DFT results

Mg2CdSc6Zn3 (Cmmm, No. 65)
functional: PBEsol
lowest optical phonon at the zone centre (negative if imaginary): 67.98 cm⁻¹

GaAl3BP5 (R3m), on the lattice of GaAl3BAs5
functional: PBEsol
lowest optical phonon at the zone centre (negative if imaginary): 67.93 cm⁻¹

CrMnCoSi (F-43m)
functional: PBEsol
remark: doubtful
lowest optical phonon at the zone centre (negative if imaginary): 254.0 cm⁻¹

Na2BaSnCl6 (R3, No. 146), in the Na2SrSnCl6 lattice
functional: PET-OMAD-S (machine-learned potential)
lowest optical phonon at the zone centre (negative if imaginary): 56.42 cm⁻¹

Ti3Ir (Cmcm, No. 63)
functional: PET-OMAD-S (machine-learned potential)
lowest optical phonon at the zone centre (negative if imaginary): 102.4 cm⁻¹

In2Ga2AlSb5 (R3m, No. 160)
functional: PET-OMAD-S (machine-learned potential)
lowest optical phonon at the zone centre (negative if imaginary): 26.97 cm⁻¹
mean lattice thermal conductivity at 300 K: 9.266 W/(m K)
lattice thermal conductivity across the c axis at 300 K: 10.25 W/(m K)
lattice thermal conductivity along the c axis at 300 K: 7.289 W/(m K)
mean lattice thermal conductivity at 300 K with a single isotope of each element: 9.348 W/(m K)

Ti3InN (Pm-3m, No. 221), uniaxially strained by +4.5% along [001]
functional: SG4
lowest optical phonon at the zone centre (negative if imaginary): 165.7 cm⁻¹

ZrNbAlC (P63mc)
functional: PBEsol
lowest optical phonon at the zone centre (negative if imaginary): 76.48 cm⁻¹
resistivity from phonons at 300 K (in the basal plane): 19.30 μΩ cm
resistivity from phonons at 300 K (along c): 20.26 μΩ cm
electron-phonon coupling constant λ: 0.205
electrons' mean free path at 300 K: 11.56 nm

Au3BiS4 (I-42m)
functional: PBEsol
lowest optical phonon at the zone centre (negative if imaginary): 20.18 cm⁻¹

antiperovskite Ca3SnO, (110)-plane biaxial strain: +2.25%
functional: HSE06
lowest optical phonon at the zone centre (negative if imaginary): 98.22 cm⁻¹

Rb4Sr4AsPBi2 (I4mm, No. 107)
functional: r2SCAN
lowest optical phonon at the zone centre (negative if imaginary): 11.75 cm⁻¹

Sr2Cd4AlInSi2 (C2)
functional: r2SCAN
lowest optical phonon at the zone centre (negative if imaginary): 49.98 cm⁻¹

NiSi (P6_3/mmc, No. 194)
functional: LDA
lowest optical phonon at the zone centre (negative if imaginary): 187.3 cm⁻¹

TaAlCo4 (F-43m, No. 216)
functional: PBEsol
lowest optical phonon at the zone centre (negative if imaginary): 26.94 cm⁻¹

Sr3N2 (P-3m1)
functional: HSE06
lowest optical phonon at the zone centre (negative if imaginary): 65.00 cm⁻¹

solid hydrogen peroxide (HO) (P41212)
functional: HSE06+D3
lowest optical phonon at the zone centre (negative if imaginary): 91.86 cm⁻¹